Simulation summary

According to DFT-r2SCAN, CuAu-ordered copper indium sulfide has a density of 4.74 g/cm³, a ΔE vs. competing phases of -42 meV atom⁻¹ and an atomisation energy per atom of 3.69 eV/atom. Measurements on CuInS2 (chalcopyrite, I-42d) find a density of 4.75 g/cm³.
At the DFT-HSE06 level, L10 FeNi [P4/mmm] (+2.4% uniaxial strain along [001]) shows a magnetization M of 1.79 Bohr magnetons per atom. As measured, unstrained Fe0.5Ni0.5 (alloy, Fm-3m) has a saturation moment per atom of 1.56 μB (single crystal, 300 K, disordered, volume magnetization).